Computed values

Compound & Symmetry & Functional & Remark & Result \\
\hline
KGeP & R3m, rhombohedral & r2SCAN & - & unit cell volume (hexagonal axes) 227.0 Å³; number of formula units Z 3 \\
Ge$_2$In$_2$STe$_4$ & Cm, monoclinic & PET-OMAD-S (machine-learned potential) & - & unit cell volume (18 atoms) 485.1 Å³ \\
Ta$_7$Mo & R$\bar{3}$m, rhombohedral & r2SCAN & - & unit cell volume (hexagonal axes, Z = 3) 424.4 Å³ \\
MgZr$_5$Ni$_6$ & Immm, orthorhombic & r2SCAN & - & volume of the conventional unit cell 388.3 Å³; number of atoms in the cell 24 \\
Ta$_2$MoTe$_6$ & C2/m, monoclinic & r2SCAN+D4 & - & unit cell volume 483.5 Å³; number of atoms in the cell 18 \\
SnIn & C2/m & r2SCAN & - & cell volume (Z = 2) 106.8 Å³ \\
Ho$_2$Rh$_6$Co$_6$P$_7$ & P$\bar{3}$, trigonal & PBE & - & unit cell volume (Z = 1) 282.7 Å³ \\
NaPt$_2$Al$_4$ & P$\bar{3}$m1, trigonal & r2SCAN & - & volume of the unit cell (14 atoms) 275.4 Å³ \\
GeSb2SeTe3 & Imm2 & PBE & - & unit-cell volume (14 atoms) 452.3 Å³ \\
SrNi$_4$P$_2$ & Cmmm, orthorhombic & r2SCAN & - & unit cell volume 208.9 Å³; number of atoms in the cell 14; volume per atom 14.92 Å³ \\
B$_2$PN & P$\bar{4}$m2, tetragonal & MACE-MPA-0 (machine-learned potential) & doubtful: it relaxed to a cell whose proportions differ from the given one's by over 8% & conventional cell volume 35.25 Å³; number of atoms in the cell 4 \\
Cu$_2$GaAlSe$_4$ & Aem2, orthorhombic & PBEsol & - & cell volume 693.6 Å³; number of formula units Z 4; volume per atom 21.67 Å³ \\
In$_2$GaSb$_3$ & P3m1, trigonal & PBEsol & - & unit cell volume 195.6 Å³; number of atoms in the cell 6 \\
MgZnSSe & P3m1, trigonal & PET-OMat-S (machine-learned potential) & - & unit cell volume 93.76 Å³; number of atoms in the cell 4 \\
Ca2Al2S5 & P-3m1 & PET-MAD-S 1.6+D3(BJ) (machine-learned potential) & - & unit-cell volume 199.7 Å³; number of atoms in the cell 9 \\
Mg$_7$Tb$_{13}$Co$_4$ & R3m, rhombohedral & PBE & - & unit-cell volume (hexagonal axes) 1832 Å³; number of atoms in the cell 72 \\